{"compound": "HfSnSe4", "space_group": "P-3m1", "system": "1 + 1 superlattice", "method": "r²SCAN+D3(BJ)", "lattice thermal conductivity κ⊥ (normal to c) at room temperature [W m-1 K-1]": 10.30}